Crystal & Space group & Method & ωp [eV] & RMS Fermi velocity [×10⁵ m/s] & Product of electrical resistivity ρ and carrier mean free path λ [×10⁻¹⁶ Ω m²] & Minimum plasma frequency [eV] & Highest plasma frequency ωp in any direction [eV] & Resistivity–mean free path product along the best axis [×10⁻¹⁶ Ω m²] \\
\hline
YCr2Fe10 & Immm, orthorhombic & DFT-r2SCAN & 2.49 & 2.56 & 23.3 & 2.19 & 2.75 & 21.0 \\
HfZrCuGe4 & Cmcm, orthorhombic & DFT-r2SCAN & 3.60 & 5.81 & 23.3 & 2.27 & 4.23 & 17.4 \\
AgZnGa3 & Cmcm, orthorhombic & DFT-r2SCAN & 5.90 & 9.69 & 14.9 & 5.02 & 6.61 & 12.1 \\
Rh4Zn3Ga & I4/mmm, tetragonal & DFT-r2SCAN & 6.65 & 7.85 & 9.11 & 6.49 & 6.72 & 8.83 \\